r²SCAN+U predicts that LiCrGe2O6 (space group C2/c) has an onset of opposite-spin states below the top of the valence band of 1.08 eV and a CBM offset between the two spin channels of 0.42 eV.

r²SCAN+U predicts that Mn2TeO6 (space group Pbcm) has an onset of opposite-spin states below the top of the valence band of 1.12 eV and a CBM offset between the two spin channels of 1.24 eV.

DFT-r2SCAN predicts that LiO$_{5}$PaV (space group C2/c, No. 15) has an onset of opposite-spin states below the top of the valence band of 3.21 eV and a CBM offset between the two spin channels of 0.51 eV.